Computed values

Within DFT-r2SCAN, Al6Rh5Ru [Immm] is found to have a volume of the conventional unit cell of 316.1 Å³, a number of atoms in the cell of 24 and a volume per atom of 13.17 Å³.